Computed values

formula  symmetry  functional  remark  result
Ga1 O6 Sc1 Te1  P4_2nm  r²SCAN  -  net moment 0.00 μB/formula unit
P1 Tc1  Pnma  r²SCAN  -  magnetic moment 0.00 μB/formula unit
Cu2 I4 S1 Zr1  I4/m  r2SCAN+rVV10  -  net moment 0.00 μB/formula unit
Li1 Mn3 Te4  Pm-3m  r²SCAN  -  magnetic moment per formula unit 14.0 μB
In2 Ti5 W3  R-3m  r²SCAN  -  net magnetic moment 0.00 μB/formula unit
Co5 Pd1  P-3m1  r²SCAN  -  total spin moment 9.62 μB/formula unit
Co3 Ge2 Hf3 Si1  P2_1/m  GGA-PBE  -  magnetic moment per formula unit 0.23 μB
Pt3 Ru3 U2  R-3m  r²SCAN  -  magnetic moment per formula unit 0.89 μB
FeGa2Se4  I-42m  HSE  -  total magnetic moment 0.00 μB/formula unit
HfFeGe  P-62m  r²SCAN  other calculations of this phase find no net moment  magnetic moment per formula unit 1.96 μB
Co3 F4 O2  Pmn2_1  RPBE  not the ground state  magnetic moment 7.00 μB/formula unit
Fe2 K6 O5  Cm  PBEsol0  -  magnetic moment per formula unit 0.00 μB
HfNbCN  P4/mmm  r²SCAN  -  total magnetic moment per formula unit 0.00 μB
Co2 Ni4 Pd1 Pt1  Pmmm  OFR2  another spin order may be lower  net magnetic moment 7.23 μB/formula unit
Y2AlTeSeBr3Cl2  C2/c  r²SCAN  -  net moment 0.00 μB/formula unit
TiHg  P4/mmm  r²SCAN  -  magnetic moment 0.00 μB/formula unit